Pd(SO₄)₂ (space group C2/m) by r²SCAN+rVV10 => formation energy relative to the convex hull 0.0 meV atom⁻¹, cohesive energy (E_coh) 4.08 eV/atom, density 3.54 g/cm³
Rb₂AgRuBr₆ (space group C2/m) by r²SCAN+rVV10 => formation energy relative to the convex hull 23 meV atom⁻¹, cohesive energy (E_coh) 3.09 eV/atom, density 4.70 g/cm³
RbNiBr₃ (space group P6₃/mmc) by r²SCAN+U+rVV10 => formation energy relative to the convex hull 0.0 meV atom⁻¹, density 4.49 g/cm³
KVO₂(SO₄) (space group P2₁2₁2₁) by r2SCAN => formation energy relative to the convex hull 0.0 meV atom⁻¹, cohesive energy (E_coh) 4.92 eV/atom, density 2.89 g/cm³
K2Am2Ti3O10 (space group Fmm2) by r2SCAN => formation energy relative to the convex hull 13 meV atom⁻¹, cohesive energy (E_coh) 5.98 eV/atom, density 6.54 g/cm³, formation energy per atom including spin-orbit coupling -3.120 eV/atom
C₁₆H₁₈Cs₂N₄O₁₂V₂ (space group P1̄) by r²SCAN+rVV10 => formation energy relative to the convex hull 184 meV atom⁻¹, cohesive energy (E_coh) 4.99 eV/atom, density 2.34 g/cm³
BaCeBS₄ (space group P2₁/m) by r2SCAN => formation energy relative to the convex hull 3 meV atom⁻¹, cohesive energy (E_coh) 5.24 eV/atom, density 4.31 g/cm³
Mn₂VO₃(PO₄) (space group Cm) by r²SCAN+U => formation energy relative to the convex hull 0.0 meV atom⁻¹, density 3.81 g/cm³
Rb₃Sc₃TiS₈ (space group R3̄m) by r²SCAN+rVV10 => formation energy relative to the convex hull 19 meV atom⁻¹, cohesive energy (E_coh) 4.90 eV/atom, density 3.13 g/cm³
ordered Zr₀.₅Ti₀.₅O₂ (space group I4₁/a) by r2SCAN => formation energy relative to the convex hull 13 meV atom⁻¹, cohesive energy (E_coh) 7.14 eV/atom, density 5.23 g/cm³; vs experiment: Zr0.5Ti0.5O2 (orthorhombic, Pbcn): density = 5.15 g/cm³ (theoretical density from unit cell)
C₅H₅Cs (space group Pnma) by r²SCAN+rVV10 => formation energy relative to the convex hull 49 meV atom⁻¹, cohesive energy (E_coh) 4.78 eV/atom, density 2.45 g/cm³
BaSbS2F (space group P4/nmm) by r2SCAN => formation energy relative to the convex hull 96 meV atom⁻¹, cohesive energy (E_coh) 4.16 eV/atom, density 4.73 g/cm³, formation energy per atom including spin-orbit coupling -1.881 eV/atom
AgInS₂ (space group R3̄m) by r2SCAN => formation energy relative to the convex hull 44 meV atom⁻¹, cohesive energy (E_coh) 3.33 eV/atom, density 5.97 g/cm³; vs experiment: AgInS2 (chalcopyrite, I-42d): density = 4.97 g/cm³
MgCo₄(P₂O₇)₄ (space group P1) by r²SCAN+U => formation energy relative to the convex hull 113 meV atom⁻¹, density 3.18 g/cm³
Rb₅SbO₄Cl₂ (space group Amm2) by r²SCAN+rVV10 => formation energy relative to the convex hull 48 meV atom⁻¹, cohesive energy (E_coh) 3.62 eV/atom, density 3.69 g/cm³, formation energy per atom including spin-orbit coupling -1.871 eV/atom
AgSbOSe (space group P2₁) by r2SCAN => formation energy relative to the convex hull 89 meV atom⁻¹, cohesive energy (E_coh) 3.31 eV/atom, density 5.95 g/cm³, formation energy per atom including spin-orbit coupling -0.601 eV/atom
NaLi₂VSe₄ (space group I4̄2m) by r²SCAN+rVV10 => formation energy relative to the convex hull 62 meV atom⁻¹, cohesive energy (E_coh) 3.56 eV/atom, density 3.40 g/cm³
Na₂BeGeAs₂ (space group P3m1) by r2SCAN => formation energy relative to the convex hull 17 meV atom⁻¹, cohesive energy (E_coh) 3.03 eV/atom, density 3.61 g/cm³
NaAmPO₄ (space group P3m1) by r2SCAN => formation energy relative to the convex hull 50 meV atom⁻¹, cohesive energy (E_coh) 5.26 eV/atom, density 6.58 g/cm³, formation energy per atom including spin-orbit coupling -2.638 eV/atom
Rb3Ce2BiSe6 (space group C2/m) by r²SCAN+rVV10 => formation energy relative to the convex hull 0.0 meV atom⁻¹, cohesive energy (E_coh) 4.15 eV/atom, density 5.19 g/cm³, formation energy per atom including spin-orbit coupling -1.622 eV/atom
Dy₂GeTaN₅ (space group Cmc2₁) by r2SCAN (remark: 4f levels left out) => formation energy relative to the convex hull 0.0 meV atom⁻¹, density 9.96 g/cm³, formation energy per atom including spin-orbit coupling -1.328 eV/atom
MoSBr (space group F4̄3m) by r2SCAN => formation energy relative to the convex hull 0.0 meV atom⁻¹, cohesive energy (E_coh) 4.23 eV/atom, density 5.48 g/cm³
AgCNH₂S₂ (space group I4̄2d) by r2SCAN => formation energy relative to the convex hull 76 meV atom⁻¹, cohesive energy (E_coh) 3.80 eV/atom, density 3.40 g/cm³
Pr₃SiN₃Se₂ (space group R3̄) by r2SCAN (remark: 4f levels left out) => formation energy relative to the convex hull 0.0 meV atom⁻¹, density 5.83 g/cm³; vs experiment: Pr3SiN3Se2 (trigonal): density = 6.047 g/cm³ (calculated from X-ray cell)